Calculated properties

r2SCAN+rVV10 run on MgScInCl6 in P-31c finished: distance to the convex hull = 16 meV/atom, E_coh per atom = 3.91 eV per atom, density = 2.66 g cm⁻³
DFT-r2SCAN run on cubic AlRhTiV in F4̄3m, No. 216 finished: formation energy per atom = -0.8 eV per atom
r2SCAN+rVV10 run on film of Ta₂Ni(101) [I4/mcm] on La₂SiO₅(101̄) [P2₁/c] (remark: this method failed a lab check: work of separation) finished: interface separation energy = 1.64 J m⁻²
HSE06+BSE run on Sc2B2O4SeS in Cm finished: binding energy E_b of the lowest-energy direct exciton = 0.585 eV, energy of the lowest optically active exciton = 2.467 eV
r2SCAN+rVV10 run on hexagonal AgSbSr in P6₃/mmc, No. 194 finished: m_e* (∥ ab) = 0.20 m₀, electron effective mass along c = 1.1 m₀
DFT-r2SCAN run on HfMoN2 in Pnma finished: real part of the dielectric constant at a wavelength of 633 nm = 13, ε_2 at 633 nm = 12
DFT-r2SCAN run on β-TiFeH in Pmma finished: main component V_zz of the EFG tensor at H = 0.94 ×10²¹ V/m², EFG asymmetry parameter η at the H site = 0.14, unsigned quadrupole coupling constant (QCC) of H = 0.065 MHz, frequency of the uppermost H NQR line = 0.051 MHz
r2SCAN+U run on La11V12O36 in P1 finished: distance to the convex hull = 12 meV/atom, density = 6.31 g cm⁻³
DFT-r2SCAN run on Mg₀.₂₄₆Ca₀.₇₅₄O in Fm3̄m, No. 225, substitutionally disordered alloy finished: cell volume per atom = 13 A^3/atom
DFT-r2SCAN run on orthorhombic Ag₂Ca₃In₉ in Immm, No. 71 finished: interband part of Im ε(ω) at a photon energy of 3 eV = 14, interband part of Im ε(ω) at a photon energy of 5 eV = 4.1
r2SCAN+rVV10 with HSE06 band edges run on tetragonal BiIn₂Se₄ in P4/nnc, No. 126, N incorporated on the Se sublattice (NSe), in the growth limit that most favours this defect (remark: further charges may be stable) finished: defect formation energy at mid-gap = 2.72 eV
DFT-r2SCAN run on AlB2-type erbium disilicide finished: hyperbolic bandwidth = 0.00 eV, average interband dielectric loss factor ε″ over the 800–2500 nm band = 32
r2SCAN+rVV10 run on monoclinic H₆IKN₂ in C2/c, No. 15 finished: m_e* at 2° from c = 0.36 m₀, electron effective mass along the b axis = 0.41 m₀, effective mass of conduction electrons along a direction inclined 2° to the reciprocal lattice vector a* = 0.45 m₀
DFT-r2SCAN run on tetragonal CoFe₂GaN in P4/mmm, No. 123 finished: main component V_zz of the EFG tensor at Fe = -6.83 ×10²¹ V/m², EFG asymmetry parameter η at the Fe site = 0.56, main component V_zz of the EFG tensor at Co = -1.35 ×10²¹ V/m², EFG asymmetry parameter η at the Co site = 0.00, unsigned quadrupole coupling constant (QCC) of Co = 13.7 MHz, frequency of the uppermost Co NQR line = 2.94 MHz
DFT (LDA) run on tetragonal Au₄In₄Ni₃PdPt₄ in I4mm, No. 107 (remark: doubtful: it includes the strain energy of another functional's geometry) finished: formation energy per atom = -0.2 eV per atom
r2SCAN+rVV10 with HSE06 band edges run on Ba2MgAs2 in Cmc21, O on As's site, site 4a at 0 0.17 0.71, in the growth that favours it most finished: defect formation energy at mid-gap = 1.67 eV